Calculated properties

Hf3 N4 Y1 (space group R-3m, rhombohedral) by r²SCAN -> conventional cell volume (hexagonal axes) 293.0 Å³, number of formula units Z 3, volume per atom 12.21 Å³
As4 Ge4 Ir6 S9 (space group Cmc2_1, orthorhombic) by r²SCAN -> cell volume (92 atoms) 1580 Å³
Ca2 Ge1 Si1 Zn2 (space group C2/m, monoclinic) by PET-OMat-S (machine-learned potential) -> unit cell volume 514.9 Å³, number of formula units Z 4
N4 Zr3 (space group I-43d, cubic) by GGA-PBEsol -> cell volume 436.1 Å³, number of formula units Z 4
SrGa2Te4 (space group I422) by r²SCAN+rVV10 -> cell volume V (14 atoms) 455.7 Å³
Ga4 N1 (space group P-43m, cubic) by rev-vdW-DF2 -> unit cell volume (Z = 1) 84.06 Å³, volume per atom 16.81 Å³
Au1 Mn2 Ni1 (space group I4/mmm, tetragonal) by r²SCAN -> cell volume (8 atoms) 114.9 Å³
Ca5 Ga4 Sn1 (space group P4/mmm, tetragonal) by MACE-MPA-0 (machine-learned potential) -> cell volume (10 atoms) 254.4 Å³
tetragonal BaTiO3 (space group P4mm, tetragonal) by GGA-PBE -> cell volume 66.48 Å³, number of atoms in the cell 5, volume per atom 13.30 Å³
Mn1 O9 Sr3 Ti2 (space group P-3m1, trigonal) by r²SCAN+U -> conventional cell volume 174.0 Å³, number of atoms in the cell 15, volume per atom 11.60 Å³
MgS (space group Pnma) by r²SCAN -> unit-cell volume 370.4 Å³, number of atoms in the cell 16
Be2 Cd2 Se1 Te3 (space group Amm2, orthorhombic) by MS-B86bl -> volume of the unit cell 435.4 Å³, number of formula units Z 2
LaIrIn5 (space group P4/mmm) by SevenNet-l3i5 (machine-learned potential) -> cell volume V (Z = 1) 172.9 Å³, volume per atom 24.70 Å³
Ag2PbPI (space group P3m1) by rev-vdW-DF2 -> unit cell volume 132.8 Å³, number of formula units Z 1
Cu1 Ta1 (space group P4/mmm, tetragonal) by PET-OMat-S (machine-learned potential) -> volume of the unit cell 30.15 Å³, number of atoms in the cell 2
cubic spinel CoFe2O4 by MACE-MPA-0 (machine-learned potential) -> cell volume V (Z = 8) 635.7 Å³